| Compound | Symmetry | Theory | Result |
|---|---|---|---|
| RuW2Ta3 | P4/mmm | HSEsol | unit cell volume (Z = 1) 96.56 Å³ |
| C13H20O2 | Cc | r²SCAN+rVV10 | unit cell volume (140 atoms) 1148 Å³ |